Calculated properties

r²SCAN gives the francium potassium ytterbium fluoride Fr$_2$KYbF$_6$ in Fm-3m, cubic a magnetisation of 0.055 T.

r2SCAN+U predicts that Ba$_3$Mn$_2$Ge$_4$O$_{14}$ in C2, monoclinic has a magnetisation of 0.28 T.

r2SCAN+U gives FrMnF$_4$·2H$_2$O in C2/c, monoclinic a magnetisation of 0.29 T.

r2SCAN+rVV10 predicts that the rubidium calcium neptunium sulfide Rb$_3$CaNp$_2$S$_6$ in C2/m, monoclinic has a magnetisation of 0.24 T.

r²SCAN predicts that Sr4RhTi3O12 in C2/m has a magnetisation of 0.049 T and a spin polarisation at Fermi level of -100 %.

r2SCAN+rVV10 predicts that the chromium titanium telluride Cr$_2$TiTe$_4$ in C2/m, monoclinic has a magnetisation of 0.53 T and a spin polarisation at Fermi level of 100 %.

r²SCAN predicts that Cu$_6$MgOF$_{11}$ in P1, triclinic has a magnetisation of 0.26 T and a spin polarisation at Fermi level of -100 %.

r²SCAN predicts that VRhIrGa in I-4m2 has a magnetisation of 0.098 T and a spin polarisation at Fermi level of 35 %.

r²SCAN gives YFe12B6 in R-3m a magnetisation of 1.52 T and a spin polarisation at Fermi level of -33 %.

r²SCAN predicts that the lanthanum tin bromide La$_5$Sn$_3$Br in P6$_3$/mcm, hexagonal has a magnetisation of 0.081 T and a spin polarisation at Fermi level of 90 %.

r2SCAN+U gives Co3O5F in P2/m a magnetisation of 0.30 T and a spin polarisation at Fermi level of -100 %.

r2SCAN+U predicts that MnCr$_2$AsO$_8$ in Cmmm, orthorhombic has a magnetisation of 0.21 T and a spin polarisation at Fermi level of 100 %.

r²SCAN gives NbMnPd$_2$ intermetallic in P4/mmm, tetragonal a magnetisation of 0.35 T and a spin polarisation at Fermi level of -88 %.

r2SCAN+U predicts that the yttrium neptunium oxide Y$_6$NpO$_{12}$ in R-3, rhombohedral has a magnetisation of 0.044 T.

r²SCAN gives the iron silicide Fe$_{13}$Si$_3$ in Amm2, orthorhombic a magnetisation of 2.03 T and a spin polarisation at Fermi level of -35 %.

r²SCAN predicts that La$_6$NiAg$_2$ intermetallic in P2$_1$/c, monoclinic has a magnetisation of 0.052 T and a spin polarisation at Fermi level of -5 %.

r2SCAN+U predicts that VOF in P2/m, monoclinic has a magnetisation of 0.71 T.

r²SCAN predicts that the iron chromium germanide Fe$_2$CrGe in I4/mmm, tetragonal has a magnetisation of 0.42 T and a spin polarisation at Fermi level of -82 %.

r²SCAN gives BaCa$_4$ intermetallic in Immm, orthorhombic a magnetisation of 0.013 T and a spin polarisation at Fermi level of 40 %.

r²SCAN predicts that CeEu$_2$B$_2$N$_4$ in Immm, orthorhombic has a magnetisation of 1.33 T and a spin polarisation at Fermi level of 87 %.

r2SCAN+rVV10 gives the silver rhenium bromide Ag$_6$ReBr$_{12}$ in R-3, rhombohedral a magnetisation of 0.024 T and a spin polarisation at Fermi level of 67 %.

r²SCAN predicts that WCoPt$_6$ intermetallic in C2/m, monoclinic has a magnetisation of 0.23 T and a spin polarisation at Fermi level of 2 %.

r²SCAN predicts that the lanthanum manganese phosphide LaMn$_8$P$_5$ in Pmmn, orthorhombic has a magnetisation of 0.13 T and a spin polarisation at Fermi level of -9 %.

r2SCAN+rVV10 predicts that the francium uranium zirconium telluride FrUZrTe$_5$ in Pmma, orthorhombic has a magnetisation of 0.091 T and a spin polarisation at Fermi level of 48 %.